Calculated properties

Calculations on TaZrCrMo3 (R3m) with HISS yield a volume of the unit cell (hexagonal axes, 18 atoms) of 297.7 Å³ and a volume per atom of 16.54 Å³.